{"compound": "MgRh₂Cu", "space_group": "#123", "method": "r2SCAN meta-GGA", "interband ε2 (3 eV)": 13, "interband ε2 (5 eV)": 5.3}